Computed values

Within r²SCAN with spin–orbit coupling, CoFe2Rh in P4/mmm is found to have a dimensionless magnetic hardness (κ) of 0.15, a theoretical limit of the magnetic energy product (BH)_max of 158 kJ/m³ and a magnetic polarization J (spin only) of 2.16 T.
Within r²SCAN with spin–orbit coupling, Co2Ni4Zn in C2/m is found to have a dimensionless magnetic hardness (κ) of 0.97, a theoretical limit of the magnetic energy product (BH)_max of 159 kJ/m³ and a magnetic polarization J (spin only) of 0.90 T.
VNi6Pt2 in C2/m was studied in r²SCAN with spin–orbit coupling, where its dimensionless magnetic hardness (κ) equals 2.66, its theoretical limit of the magnetic energy product (BH)_max equals 27 kJ/m³ and its magnetic polarization J (spin only) equals 0.37 T.